crystal	symmetry	case	method	result	experiment
Mg2Co3Sn	R-3m	-	r²SCAN	distance to the convex hull 134 meV per atom; E_coh 3.47 eV/atom; N(EF) 0.35 per eV per atom; unrenormalized Sommerfeld coefficient γ0 4.92 mJ/(mol K²); calculated density 6.14 g cm⁻³; SOC-corrected formation energy 0.004 eV/atom	-
ScHfPdCu	F-43m	-	r²SCAN	distance to the convex hull 92 meV per atom; E_coh 5.05 eV/atom; N(EF) 0.68 per eV per atom; unrenormalized Sommerfeld coefficient γ0 6.44 mJ/(mol K²); calculated density 9.34 g cm⁻³; SOC-corrected formation energy -0.453 eV/atom	-
TlSn2Te3	Immm	-	r2SCAN+rVV10	distance to the convex hull 21 meV per atom; E_coh 3.08 eV/atom; N(EF) 0.48 per eV per atom; unrenormalized Sommerfeld coefficient γ0 6.84 mJ/(mol K²); calculated density 7.17 g cm⁻³; SOC-corrected formation energy -0.264 eV/atom	-
Pt2InTe3	P-3m1	-	r2SCAN+rVV10, harmonic, at constant volume	harmonic heat capacity CV at 298 K (r2SCAN) 145.2 J/(mol K)	-
FeB-type manganese monoboride (MnB)	Pnma	uniaxial strain ∥ [010]: -0.75%	PBEsol+DMFT	γ 17.520 mJ/(mol K²)	unstrained MnB (Pnma): Sommerfeld coefficient 5.48 mJ/(mol K²)
MoMn2Ni9	P4/mmm	-	r²SCAN	distance to the convex hull 21 meV per atom; E_coh 4.63 eV/atom; N(EF) 0.53 per eV per atom; unrenormalized Sommerfeld coefficient γ0 15.0 mJ/(mol K²); calculated density 8.95 g cm⁻³	-
stannite Cu2CdSiTe4	-	-	GGA-PBEsol	minimum optical phonon frequency ω_min at the Γ point (imaginary modes negative) 39.92 cm-1; mean coefficient of linear thermal expansion at T = 300 K 7.446 10⁻⁶/K; Grüneisen parameter at 300 K 0.866; isobaric heat capacity Cp at T = 300 K 190.96 J/(mol K); entropy at 298.15 K 324.40 J/(mol K)	-
Hf3Ti3CoTe2	P-62m	-	r²SCAN	distance to the convex hull 55 meV per atom; E_coh 5.14 eV/atom; N(EF) 0.63 per eV per atom; unrenormalized Sommerfeld coefficient γ0 13.32 mJ/(mol K²); calculated density 9.65 g cm⁻³; SOC-corrected formation energy -0.430 eV/atom	-